DFT results

* potassium hexaboride (Pm-3m): r2SCAN-L a-axis lattice constant 4.207 Å; vs experimental value: a = 4.233 Å (cubic)